Simulation summary

1. monoclinic S₈TaTiVZr [P2/m, monoclinic]: r²SCAN+D3(BJ) average distance from the Zr site to its 6 nearest neighbors 2.523 Å